According to PBEsol+DMFT at 600 K with a fixed double counting, Mn₃Si (I4/mmm) has a magnetic ions' share of the states at the poorer edge of the gap by DMFT, taken as 0 if there is no gap or a wide band sets it of 0.00 % and a mean lasting moment of the Mn atoms by DMFT of 1.85 μB.